tetragonal Ba₂O₅V₂ (space group #123), point defect Va_O[0] / r2SCAN / change of the net moment by a vacancy 0.54 μB
Yb4Al2Sb2Se3 (space group R-3m), neutral Se vacancy / r2SCAN / change of the net moment by a vacancy 0.00 μB
orthorhombic Pb₂S₄Zr (space group #55), point defect Va_S[0] / r²SCAN+rVV10 / change of the net moment by a vacancy 0.00 μB
orthorhombic In₄Rh₂Sc₅ (space group #55), point defect Va_Sc[0] / r2SCAN / change of the net moment by a vacancy 0.00 μB
tetragonal N₄₀PdTi₃₉ (space group #87), point defect Va_N[0] / r2SCAN / change of the net moment by a vacancy 0.00 μB
triclinic HfOsSe₆W (space group #1), point defect Va_Se[0] / HSE06+D3 / change of the net moment by a vacancy 0.00 μB
nisbite (nickel diantimonide), point defect Va_Ni[0] / r2SCAN / change of the net moment by a vacancy 0.00 μB
cubic OS₃Zn₄ (space group #215), point defect Va_Zn[0] / r2SCAN / change of the net moment by a vacancy 0.00 μB
orthorhombic RuSiTm (space group #62), point defect Va_Tm[0] / r2SCAN (remark: 4f moments left out) / change of the net moment by a vacancy 0.00 μB
rhombohedral Al₂CN₂Ti₄V (space group #160), point defect Va_N[0] / r2SCAN / change of the net moment by a vacancy 0.00 μB
NaAlW2O8 (space group P2/c), neutral Al vacancy / r²SCAN+U / change of the net moment by a vacancy 1 μB
LiBa4BiTe3 (space group Pbcm), neutral Te vacancy / r²SCAN+rVV10 / change of the net moment by a vacancy 0.95 μB
LiCuInGaTe4 (space group I-4), neutral Te vacancy / r²SCAN+rVV10 / change of the net moment by a vacancy 0.00 μB
tetragonal NNb₂Zr (space group #129), point defect Va_N[0] / r2SCAN / change of the net moment by a vacancy 0.00 μB
KSbO3-type Ir₃La₃O₁₁, point defect Va_O[0] / r2SCAN / change of the net moment by a vacancy 1.54 μB
WSe2 (space group P63/mmc), neutral Se vacancy / HSE06+D3 / change of the net moment by a vacancy 0.00 μB